DFT results

CdMgSi2As4 (I-4, #82), temperature: 300, mass of: Cd, mass: 24.3 by Boltzmann equation in the hybrid HSE06, with Cd's mass set to 24.3 => κ_C/(κ_P + κ_C) at room temperature (phonon BTE, HSE06, mass substitution on one element) 0.36 %, Γ_4ph/Γ_total of heat-carrying modes (300 K, BTE, HSE06, modified mass for one element) 12.5 %, MFP above which phonons carry half of the heat at room temperature (HSE06 Boltzmann transport, mass of one element altered) 253.1 nm, HSE06 phonon BTE thermal conductivity in the a direction at room temperature with a modified mass for one atomic species 19.34 W m-1 K-1, BTE-calculated LTC along the b axis at room temperature using the HSE06 hybrid functional with one element assigned a different mass 19.34 W m-1 K-1, HSE06 phonon thermal conductivity in the c direction at room temperature from the Boltzmann transport equation with the mass of one atomic species changed 19.24 W m-1 K-1